- In4SOTe4 [Imm2]: hybrid DFT (HSE06) unit-cell volume 811.4 Å³, number of formula units Z 2
- Al9Zr10C16 [P63mc]: DFT (r2SCAN) volume of the conventional unit cell (Z = 2) 861.0 Å³, volume per atom 12.30 Å³
- TaInNF3 [Cmc21]: hybrid DFT (HSE06) cell volume (24 atoms) 506.4 Å³
- InAsO3 [R3m]: DFT (LDA) volume of the conventional unit cell (hexagonal axes, Z = 3) 224.3 Å³
- RuTi3Zr2 [R-3m]: DFT (r2SCAN) cell volume V (hexagonal axes) 327.8 Å³, number of atoms in the cell 18
- TiNi3Pt4 [I4/mmm]: DFT (r2SCAN) unit-cell volume 216.8 Å³, number of atoms in the cell 16
- ZnKAs [P-6m2]: r2SCAN+rVV10 cell volume V 77.58 Å³, number of formula units Z 1, volume per atom 25.86 Å³
- ZnVNb2 [P4/mmm]: DFT (r2SCAN) conventional cell volume (4 atoms) 63.32 Å³
- BeCs2GeO4 [Fddd]: DFT (r2SCAN) conventional cell volume (Z = 8) 1234 Å³
- Li3BO3 (lithium orthoborate) [P63/m]: r2SCAN+rVV10 cell volume 117.3 Å³, number of formula units Z 2
- Ca3N2 (calcium nitride) [P63/mmc]: DFT (r2SCAN) unit cell volume (Z = 2) 189.5 Å³
- CuZnAsO4 [Pnma]: r2SCAN+U cell volume V 308.3 Å³, number of atoms in the cell 28
- Nb2WVC4 [P3m1]: r2SCAN+SOC volume of the conventional unit cell 85.67 Å³, number of formula units Z 1, volume per atom 10.71 Å³
- MgZn4SeS4 [Cm]: SevenNet-l3i5 (machine-learned potential) cell volume 429.4 Å³, number of atoms in the cell 20, volume per atom 21.47 Å³
- PdMn3B2 [Fmm2]: DFT (r2SCAN) cell volume V (24 atoms) 260.0 Å³, volume per atom 10.84 Å³
- ZrO2 [R-3m]: r2SCAN+D3(BJ) unit cell volume (hexagonal axes) 226.3 Å³, number of formula units Z 6, volume per atom 12.57 Å³
- AgSrSi [P-6m2]: DFT (PBEsol) volume of the unit cell (3 atoms) 71.10 Å³
- bcc silicon [Im-3m]: DFT (PBE) cell volume V (2 atoms) 29.29 Å³
- PtIrSr2CN [F222]: MS-B86bl conventional cell volume 941.8 Å³, number of atoms in the cell 48
- BiThSb [P4/nmm]: vdW-DF-cx conventional cell volume 179.3 Å³, number of atoms in the cell 6
- Cu2ScYGe2 [P3m1]: HSE12s+SOC unit-cell volume (6 atoms) 106.9 Å³
- Cu31NiGe4 [Pm]: DFT (r2SCAN) cell volume V (Z = 1) 425.9 Å³
- HfN (hafnium nitride) [P63/mmc]: DFT (PBEsol) cell volume V (8 atoms) 91.34 Å³
- Zn4CdS5 [R3m]: PBEsol+D3 volume of the unit cell (hexagonal axes) 601.4 Å³, number of formula units Z 3
- ZrAg2Te3 [P21/m]: r2SCAN+rVV10 volume of the conventional unit cell (12 atoms) 343.2 Å³, volume per atom 28.60 Å³
- WCl6 [R-3]: revPBE+D3 conventional cell volume (hexagonal axes, Z = 3) 530.2 Å³
- Ru7Nb [P-6m2]: r2SCAN+D3(BJ) unit cell volume 110.9 Å³, number of formula units Z 1
- IrCr [Pmma]: DFT (r2SCAN) unit-cell volume (4 atoms) 53.80 Å³, volume per atom 13.45 Å³
- HgY2O4 [C2/m]: DFT (r2SCAN) cell volume (28 atoms) 415.2 Å³, volume per atom 14.83 Å³
- Rh5CrV2 [Amm2]: SevenNet-l3i5 (machine-learned potential) (remark: not the ground state) volume of the unit cell 218.9 Å³, number of atoms in the cell 16
- Lu2O2S (lutetium oxysulfide) [P-3m1]: MACE-MPA-0 (machine-learned potential) unit cell volume (Z = 1) 76.50 Å³, volume per atom 15.30 Å³
- Ba2Ti2SiO8 [Pc]: PBE0 unit cell volume 409.5 Å³, number of atoms in the cell 26